Formula & Symmetry & System & Functional & Volume that one added B atom takes up [Å³] & Change of the cell's net moment with one B atom added [μB] \\
\hline
tetragonal Ir$_{3}$NiSi$_{2}$ & #115 & boron interstitial defect & DFT-r2SCAN & 2.4 & 0.00 \\